Task: estimate the r²SCAN result for PtGe2Se4 in P2/m.
Answer: mass density 5.85 g cm⁻³, decomposition energy ΔEd (compound minus competing phases) 76 meV/atom and atomization energy per atom 3.71 eV/atom

Task: estimate the r²SCAN result for Ca2PtI2 in R-3m.
Answer: mass density 5.12 g cm⁻³, decomposition energy ΔEd (compound minus competing phases) 157 meV/atom and atomization energy per atom 3.82 eV/atom

Task: estimate the r²SCAN result for In(OH)2F in Cc.
Answer: mass density 4.78 g cm⁻³, decomposition energy ΔEd (compound minus competing phases) -15 meV/atom and atomization energy per atom 3.98 eV/atom

Task: estimate the r²SCAN+rVV10 result for AgPb3Se4 in I4/mcm.
Answer: mass density 7.99 g cm⁻³, decomposition energy ΔEd (compound minus competing phases) 56 meV/atom, atomization energy per atom 3.38 eV/atom and DOS at the Fermi level 0.40 per eV per atom